DFT results

DFT (r2SCAN) predicts that a (001)-oriented GaCu2F6 surface (Pnnm, #58) (terminated by Cu over 2 F) has a magnetization integrated within the sphere around each topmost Cu atom of 0.11 μ_B.

DFT (r2SCAN) predicts that a (100)-oriented manganese surface (I-43m, #217) (terminated by 2 Mn over 2 Mn and 4 Mn) has a magnetization integrated within the sphere around each topmost Mn atom of 4.10 μ_B.

DFT (r2SCAN) gives a (001)-oriented CoY3 surface (Pnma, #62) (terminated by Co over Y) a magnetization integrated within the sphere around each topmost Co atom of 0.14 μ_B.

DFT (r2SCAN) gives a (0001)-oriented C14 Laves phase Ru2Sm surface (terminated by half a layer of Ru over Sm) (remark: 4f moments left out) a magnetization integrated within the sphere around each topmost Ru atom of 0.02 μ_B.